According to r2SCAN+rVV10, mercurous perrhenate (#14) has an energy above hull (E_hull) of 0.0 meV per atom, a cohesive energy (E_coh) of 4.78 eV per atom, a mass per unit volume of 7.62 g/cc and a heat of formation with spin-orbit effects included of -1.408 eV per atom. When HgReO4 (phase not stated) is measured, the density is 7.23 g/cm³. At the r2SCAN+rVV10 level, (C6H10O4N2)Cl2 (P-1) shows an energy above hull (E_hull) of 166 meV per atom, a cohesive energy (E_coh) of 4.46 eV per atom and a mass per unit volume of 1.82 g/cc. According to r2SCAN+U, YbMn(PO4)2 (P-1) has an energy above hull (E_hull) of 46 meV per atom, a mass per unit volume of 4.88 g/cc and a heat of formation with spin-orbit effects included of -2.723 eV per atom. At the r2SCAN level, F4 I1 Na1 (#140) shows an energy above hull (E_hull) of 36 meV per atom, a cohesive energy (E_coh) of 2.93 eV per atom, a mass per unit volume of 3.98 g/cc and a heat of formation with spin-orbit effects included of -1.961 eV per atom. According to r2SCAN, Rb₃CmSb₂O₆ (#164) has an energy above hull (E_hull) of 0.0 meV per atom, a cohesive energy (E_coh) of 4.43 eV per atom, a mass per unit volume of 5.59 g/cc, a net magnetisation of 0.00 μB per formula unit and a heat of formation with spin-orbit effects included of -2.074 eV per atom. At the r2SCAN level, Ba1 Bi1 F7 Mg1 (#14) shows an energy above hull (E_hull) of 43 meV per atom, a cohesive energy (E_coh) of 4.65 eV per atom, a mass per unit volume of 5.71 g/cc and a heat of formation with spin-orbit effects included of -3.376 eV per atom. At the r2SCAN level, Al2O3 (Pbca) shows an energy above hull (E_hull) of 52 meV per atom, a cohesive energy (E_coh) of 6.40 eV per atom and a mass per unit volume of 4.03 g/cc. In the lab, Al2O3 (phase not stated) shows a cohesive energy of 6.389 eV per atom (atomization enthalpy at 298 K, thermochemical cycle). In the lab, Al2O3 (α (corundum), R-3c) shows a density of 3.96 g/cm³ (ceramic, 99.9% pure). At the r2SCAN+rVV10 level, Cl1 Hg1 Po1 (#12) shows an energy above hull (E_hull) of 51 meV per atom, a cohesive energy (E_coh) of 1.96 eV per atom, a mass per unit volume of 7.52 g/cc and a heat of formation with spin-orbit effects included of -0.434 eV per atom. According to r2SCAN+rVV10, magnesium gallium selenide (#111) has an energy above hull (E_hull) of 17 meV per atom, a cohesive energy (E_coh) of 3.58 eV per atom and a mass per unit volume of 4.56 g/cc. At the r2SCAN+rVV10 level, Cl6 Cs1 K2 Rh1 (#59) shows an energy above hull (E_hull) of 75 meV per atom, a cohesive energy (E_coh) of 3.36 eV per atom and a mass per unit volume of 2.65 g/cc. At the r2SCAN+U level, O9 V5 (#1) shows an energy above hull (E_hull) of 0.0 meV per atom and a mass per unit volume of 4.66 g/cc. According to r2SCAN, B2 O6 Sn1 Zr1 (#148) has an energy above hull (E_hull) of 81 meV per atom, a cohesive energy (E_coh) of 6.46 eV per atom, a mass per unit volume of 4.48 g/cc and a heat of formation with spin-orbit effects included of -2.614 eV per atom. According to r2SCAN+rVV10, CH4FrN3 (Pnma) has an energy above hull (E_hull) of 0.0 meV per atom, a mass per unit volume of 4.54 g/cc and a heat of formation with spin-orbit effects included of -0.393 eV per atom. According to r2SCAN, calcium carbonate (#62) has an energy above hull (E_hull) of 13 meV per atom, a cohesive energy (E_coh) of 6.06 eV per atom and a mass per unit volume of 2.68 g/cc. In experiments on it, the density is 2.95 g/cm³ (aragonite, specific gravity). In experiments on CaCO3 (R-3c), the cohesive energy is 2849.3 kJ/mol (298 K, enthalpy of atomisation at 298.15 K). At the r2SCAN level, Pt1 S4 Y6 (#63) shows an energy above hull (E_hull) of 0.0 meV per atom, a cohesive energy (E_coh) of 5.77 eV per atom, a mass per unit volume of 5.68 g/cc and a heat of formation with spin-orbit effects included of -1.933 eV per atom. According to r2SCAN+rVV10, K2 Pu1 S3 (#12) has an energy above hull (E_hull) of 0.0 meV per atom, a cohesive energy (E_coh) of 4.20 eV per atom, a mass per unit volume of 4.27 g/cc and a heat of formation with spin-orbit effects included of -1.746 eV per atom. According to r2SCAN, Be1 F6 Tl1 Y1 (#11) has an energy above hull (E_hull) of 0.0 meV per atom, a cohesive energy (E_coh) of 5.32 eV per atom, a mass per unit volume of 5.56 g/cc and a heat of formation with spin-orbit effects included of -3.605 eV per atom. At the r2SCAN+rVV10 level, monochlorogermane (#36) shows an energy above hull (E_hull) of 46 meV per atom, a cohesive energy (E_coh) of 2.72 eV per atom and a mass per unit volume of 2.37 g/cc. According to r2SCAN+rVV10, Cl2 F2 Os1 (#65) has an energy above hull (E_hull) of 0.0 meV per atom, a cohesive energy (E_coh) of 3.91 eV per atom, a mass per unit volume of 5.70 g/cc and a heat of formation with spin-orbit effects included of -1.318 eV per atom. At the r2SCAN+rVV10 level, Bi2 O6 Sn1 Tl2 (#147) shows an energy above hull (E_hull) of 73 meV per atom, a cohesive energy (E_coh) of 4.04 eV per atom, a mass per unit volume of 8.29 g/cc and a heat of formation with spin-orbit effects included of -1.173 eV per atom. At the r2SCAN+rVV10 level, Ac1 Rb1 Te3 Zn1 (#11) shows an energy above hull (E_hull) of 60 meV per atom, a cohesive energy (E_coh) of 3.60 eV per atom, a mass per unit volume of 5.31 g/cc and a heat of formation with spin-orbit effects included of -1.286 eV per atom. At the r2SCAN+rVV10 level, Cs2H2Te (C2/c) shows an energy above hull (E_hull) of 0.0 meV per atom, a cohesive energy (E_coh) of 2.52 eV per atom, a mass per unit volume of 3.83 g/cc and a heat of formation with spin-orbit effects included of -0.768 eV per atom. At the r2SCAN+rVV10 level, NaPb2CeS4 (P2/m) shows an energy above hull (E_hull) of 29 meV per atom, a cohesive energy (E_coh) of 4.34 eV per atom, a mass per unit volume of 5.80 g/cc and a heat of formation with spin-orbit effects included of -1.261 eV per atom. According to r2SCAN+U, NaNpO2(OH)2 (P212121) has an energy above hull (E_hull) of 0.0 meV per atom and a mass per unit volume of 6.02 g/cc. At the r2SCAN+rVV10 level, In2NpBr6 (P21/c) shows an energy above hull (E_hull) of 82 meV per atom, a cohesive energy (E_coh) of 3.38 eV per atom, a mass per unit volume of 5.14 g/cc and a heat of formation with spin-orbit effects included of -1.252 eV per atom. According to r2SCAN+U+rVV10, Bi1 I8 Mn2 (#12) has an energy above hull (E_hull) of 115 meV per atom, a mass per unit volume of 4.60 g/cc and a heat of formation with spin-orbit effects included of -0.497 eV per atom. According to r2SCAN, Sr2ZrSnO6 (Fm-3m) has an energy above hull (E_hull) of 33 meV per atom, a cohesive energy (E_coh) of 5.98 eV per atom, a mass per unit volume of 5.79 g/cc and a heat of formation with spin-orbit effects included of -3.017 eV per atom. According to r2SCAN, Cs2SrV4O12 (P4/mmm) has an energy above hull (E_hull) of 0.0 meV per atom, a cohesive energy (E_coh) of 5.64 eV per atom and a mass per unit volume of 3.53 g/cc. According to r2SCAN+rVV10, Cs1 K1 S2 Se1 Ti1 (#12) has an energy above hull (E_hull) of 41 meV per atom, a cohesive energy (E_coh) of 4.14 eV per atom and a mass per unit volume of 3.11 g/cc. According to r2SCAN+rVV10, C₁₈H₁₄N₄ (#2) has an energy above hull (E_hull) of 253 meV per atom, a cohesive energy (E_coh) of 5.22 eV per atom and a mass per unit volume of 1.39 g/cc. According to r2SCAN+rVV10, CH₃CoNa₃O₇P₂ (#11) has an energy above hull (E_hull) of 74 meV per atom, a cohesive energy (E_coh) of 4.67 eV per atom and a mass per unit volume of 2.74 g/cc. At the r2SCAN level, Bi1 Np1 O6 Pb1 (#102) shows an energy above hull (E_hull) of 85 meV per atom, a cohesive energy (E_coh) of 4.92 eV per atom, a mass per unit volume of 7.98 g/cc and a heat of formation with spin-orbit effects included of -1.927 eV per atom.